Computed values

formula & symmetry & experiment & method & isochoric heat capacity (50 K) [J/(mol K)] & isochoric heat capacity (100 K) [J/(mol K)] & isochoric heat capacity (200 K) [J/(mol K)] & isochoric heat capacity (298 K) [J/(mol K)] & isochoric heat capacity (600 K) [J/(mol K)] & isochoric heat capacity (1000 K) [J/(mol K)] \\
\hline
monoclinic MnTi2O5 & C2/c, No. 15 & - & r2SCAN+U & 15.2 & 53.6 & 118.4 & 151.2 & 184.8 & 193.6 \\
orthorhombic DyAlO3 & Pnma, No. 62 & - & r2SCAN meta-GGA & 11.0 & 30.0 & 67.5 & 90.0 & 114.0 & 120.5 \\
triclinic Ba2V2O7 & P-1, No. 2 & - & r2SCAN meta-GGA & 55 & 110 & 175 & 210 & 252 & 265 \\
hexagonal Rb2ThF6 & P-62m, No. 189 & - & r2SCAN meta-GGA & 59.4 & 122.4 & 183.6 & 203.4 & 218.7 & 222.3 \\
Cu(SCN)2 & P-1 & - & r2SCAN+rVV10 & 35.7 & 70.7 & 109.9 & 128.8 & 151.2 & 162.4 \\
triclinic BaP8 & P-1, No. 2 & - & r2SCAN meta-GGA & 45.0 & 98.1 & 162.9 & 191.7 & 215.1 & 221.4 \\
monoclinic C6H8KN5O2 & C2/c, No. 15 & - & r2SCAN+rVV10 & 62 & 112 & 174 & 229 & 359 & 438 \\
orthorhombic InAlN2 & Pna2_1, No. 33 & - & r2SCAN meta-GGA & 9.2 & 24.4 & 50.4 & 68.8 & 89.6 & 96.0 \\
monoclinic BaPt(SO4)2 & C2/m, No. 12 & - & r2SCAN meta-GGA & 56 & 103 & 160 & 198 & 258 & 282 \\
orthorhombic SrAlH5 & Pbcm, No. 57 & - & r2SCAN meta-GGA & 16.1 & 32.9 & 56.0 & 77.0 & 125.3 & 151.9 \\
LaCuO3 & Ama2 & - & r2SCAN meta-GGA & 16.0 & 43.0 & 80.0 & 98.5 & 117.0 & 122.0 \\
IrAsS & Pca21 & - & r2SCAN meta-GGA & 9.6 & 31.5 & 56.7 & 65.7 & 72.3 & 73.8 \\
monoclinic C16H12MnN8 & C2/c, No. 15 & - & r2SCAN+rVV10 & 96 & 181 & 289 & 381 & 596 & 736 \\
La2OSe2 & P21/c & - & r2SCAN meta-GGA & 43.0 & 82.5 & 109.0 & 117.0 & 122.5 & 124.0 \\
orthorhombic LaAlO3 & Cmcm, No. 63 & La2Al2O6 (R-3c): heat capacity = 185.29 J/(mol K) (298 K) & r2SCAN meta-GGA & 14.5 & 40.0 & 73.5 & 92.0 & 114.0 & 120.5 \\
ZnCo2O4 & Fd-3m & - & r2SCAN+U & 8.4 & 32.9 & 84.0 & 119.0 & 156.8 & 168.0 \\
tetragonal Ag2MgGeTe4 & I-42m, No. 121 & - & r2SCAN+rVV10 & 95.2 & 150.4 & 184.0 & 192.0 & 197.6 & 199.2 \\
cubic ErCu4Ag & F-43m, No. 216 & - & r2SCAN meta-GGA & 51.6 & 106.2 & 136.2 & 143.4 & 148.2 & 148.8 \\
cubic RbY3F10 & Fm-3m, No. 225 & - & r2SCAN meta-GGA & 55 & 151 & 263 & 304 & 337 & 344 \\
orthorhombic Sr2ZnP2 & Ibam, No. 72 & - & r2SCAN+rVV10 & 38.0 & 80.5 & 109.5 & 117.5 & 123.0 & 124.0 \\
monoclinic AgAsO2 & C2, No. 5 & - & r2SCAN meta-GGA & 27.2 & 47.6 & 69.6 & 81.2 & 93.6 & 97.6 \\
cubic Ti3Zn3N & Fd-3m, No. 227 & - & r2SCAN meta-GGA & 25.9 & 81.2 & 134.4 & 153.3 & 168.7 & 172.2 \\
cubic CdZn3S4 & P-43m, No. 215 & - & r2SCAN meta-GGA & 52.8 & 107.2 & 163.2 & 181.6 & 194.4 & 197.6 \\
orthorhombic MgZnSe2 & Pna2_1, No. 33 & - & r2SCAN+rVV10 & 30.8 & 61.2 & 86.0 & 92.8 & 98.0 & 99.2 \\